Simulation summary

FrS$_2$AtO$_8$ in C2/m
functional: r²SCAN
unit-cell volume (Z = 2): 473.5 Å³
volume per atom: 19.73 Å³

alpha-V$_2$C
functional: rev-vdW-DF2
unit-cell volume: 129.5 Å³
number of atoms in the cell: 12

Zr$_2$GeSiO$_8$ in Cmmm
functional: rigid-ion Morse (force field)
unit-cell volume: 258.8 Å³
number of formula units Z: 2
volume per atom: 10.78 Å³

pyrite-type MgSe$_2$
functional: r²SCAN
unit-cell volume (12 atoms): 270.0 Å³